Computed values

O8 Te2 Zr1 (space group C2/c) by r2SCAN → magnetic moment 0.00 μB per formula unit
Ag1 In1 S4 Sn1 (space group Imma) by r²SCAN+rVV10 → magnetic moment 0.00 μB per formula unit
Cd1 Co1 O2 (space group P4/mmm) by AM05 (remark: another spin order may be lower) → magnetic moment 3.01 μB per formula unit
Co1 Te2 Zn1 (space group P-4m2) by WC → magnetic moment 0.00 μB per formula unit
O4 Ti1 V1 (space group I41md) by MS0 → magnetic moment 1.00 μB per formula unit
C3 Sc2 Tc2 (space group C2/m) by r2SCAN → magnetic moment 0.00 μB per formula unit
H4 Rb1 Ti1 (space group P-4m2) by r2SCAN → magnetic moment 0.00 μB per formula unit
LiMo3Se3 (space group P-3) by r²SCANh → magnetic moment 0.00 μB per formula unit
Fe1 Ni1 Pt2 (space group P-1) by PBEsol (remark: another spin order may be lower) → magnetic moment 4.39 μB per formula unit
NbV2P (space group Cmcm) by r²SCAN+rVV10 → magnetic moment 0.00 μB per formula unit
Hf4 N4 Ti1 (space group I4/m) by r2SCAN → magnetic moment 0.35 μB per formula unit
Cu2 Mn1 O6 Sn1 Zn2 (space group Pm) by r²SCAN+U → magnetic moment 0.00 μB per formula unit
Cd2 S1 Se1 (space group Pna21) by HSE06 → magnetic moment 0.00 μB per formula unit
D019 Zr3Al by r2SCAN → magnetic moment 0.00 μB per formula unit
BiMnVO6 (space group P42nm) by r2SCAN (remark: another spin order may be lower) → magnetic moment 3.32 μB per formula unit
Mn1 Te1 (space group P63/mmc) by TPSS → magnetic moment 0.00 μB per formula unit